We ran DFT-r2SCAN on MnCoPt3Fe3 [P-4m2, #115] (remark: another spin order may be lower) and found that its total spin moment is 15.78 μB/formula unit.

When Na2AgIrF8 [P2/m, #10] is calculated with DFT-r2SCAN, the total spin moment is 0.00 μB/formula unit.

When Rb2Te3 [Cmc21, #36] is calculated with DFT-r2SCAN, the total spin moment is 0.00 μB/formula unit.

We ran DFT-r2SCAN on YNi6Ge4 [P-6m2, #187] and found that its total spin moment is 0.00 μB/formula unit.

When TlPO4 (thallic phosphate) [I-4, #82] is calculated with DFT-r2SCAN, the total spin moment is 0.00 μB/formula unit.

When KCaCl3 (potassium calcium trichloride) [Pm-3m, #221] is calculated with r2SCAN+rVV10, the total spin moment is 0.00 μB/formula unit.

When EuZn2P2 [P-3m1, #164] is calculated with DFT (LDA), the total spin moment is 6.98 μB/formula unit.

When Sc6InGa [P4/mmm, #123] is calculated with DFT-r2SCAN, the total spin moment is 3.81 μB/formula unit.

When Sn(NO3)2 [P-3m1, #164] is calculated with r2SCAN+rVV10, the total spin moment is 0.00 μB/formula unit.

When VTaO4 [I41md, #109] is calculated with WC, the total spin moment is 2.00 μB/formula unit.

We ran r2SCAN+U on CaTi4O8 [C2/m] and found that its total spin moment is 2.00 μB/formula unit.

When Pa2Pd3Ge4 [P-1, #2] is calculated with DFT-r2SCAN, the total spin moment is 0.00 μB/formula unit.